amorphous Si22.3Ta10O63.6N4.1
functional: a learned potential
mass density (ρ): 3.760 g/cc
number density of atoms: 64.404 atoms/nm³
mean cationic coordination number: 4.330

amorphous Si37.3Ca2O29.2N31.6
functional: r²SCAN+rVV10
remark: a learned potential made the glass
mass density (ρ): 2.84 g/cc

Cr3RhN (Pm-3m)
functional: r2SCAN meta-GGA
calculated density: 7.48 g/cc
E_compound − E_competing phases: 69 meV/atom
E_coh: 4.47 eV/atom
DOS(EF): 0.74 per eV per atom

cubic pyrochlore Sc2Ge2O7
functional: r²SCAN+rVV10
calculated density: 5.23 g/cc
E_compound − E_competing phases: -27 meV/atom
E_coh: 6.17 eV/atom

RhVOF4 (P-1)
functional: r²SCAN+U
calculated density: 4.46 g/cc
E_compound − E_competing phases: 340 meV/atom
DOS(EF): 0.22 per eV per atom

Mn4NO (I4_1md)
functional: DFT (PBEsol)
remark: not the ground state
calculated density: 6.893 g/cc
average nearest-neighbor distance: 1.850 Å
unit-cell edge length a: 6.399 Å
c-axis length: 5.878 Å
mean bond length between the Mn site and its 3 nearest neighbours: 1.960 Å

Ni3Ba2N2 (Aea2)
functional: r2SCAN meta-GGA
calculated density: 5.90 g/cc

In4Ni7Ge3 (P6/m)
functional: r2SCAN meta-GGA
calculated density: 8.17 g/cc
E_compound − E_competing phases: 79 meV/atom
E_coh: 4.01 eV/atom
DOS(EF): 0.52 per eV per atom

(SeClF5)(SeF6)11 (P1)
functional: optB86b-vdW
calculated density: 3.24 g/cc
E_compound − E_competing phases: 9 meV/atom

Na2HfS3 (C2/m)
functional: r²SCAN+rVV10
calculated density: 4.38 g/cc
E_compound − E_competing phases: -190 meV/atom
E_coh: 4.77 eV/atom

BiAl2Rb2AsH2 (Pc), 2 + 2 superlattice
functional: HSE06 hybrid DFT
calculated density: 4.061 g/cc
average nearest-neighbor distance: 2.181 Å
unit-cell edge length a: 7.016 Å
cell length b: 8.590 Å
c-axis length: 7.398 Å
cell angle beta (conventional cell): 110.4 deg

amorphous La61Hf20Sr19 oxide
functional: r²SCAN+rVV10
remark: a learned potential made the glass
mass density (ρ): 6.461 g/cc
elastic modulus (E): 78.216 GPa
mean cationic coordination number ⟨CN⟩: 6.224
average bond length d_avg: 2.406 Å
formation energy per atom: -3.595 eV/atom

ordered In0.75Ga0.25As (P3m1)
functional: r2SCAN meta-GGA
calculated density: 5.471 g/cc
average nearest-neighbor distance: 2.572 Å
unit-cell edge length a: 4.232 Å
c-axis length: 13.97 Å
mean bond length between the As site and its 4 nearest neighbours: 2.602 Å

amorphous germanium-antimony-tellurium-selenium (23 at.% Ge, 12 at.% Sb, 56 at.% Te and 9 at.% Se)
functional: r²SCAN+rVV10
remark: a learned potential made the glass
mass density (ρ): 5.433 g/cc
elastic modulus (E): 21.205 GPa
average CN: 2.677
average bond length d_avg: 2.703 Å
formation energy per atom: 0.004 eV/atom

Co3Hf (Cmcm)
functional: r2SCAN meta-GGA
calculated density: 11.39 g/cc
E_coh: 5.23 eV/atom
DOS(EF): 0.661 per eV per atom

Hf2PdSb3 (P-4m2)
functional: r2SCAN meta-GGA
calculated density: 10.36 g/cc
E_compound − E_competing phases: 85 meV/atom
DOS(EF): 0.45 per eV per atom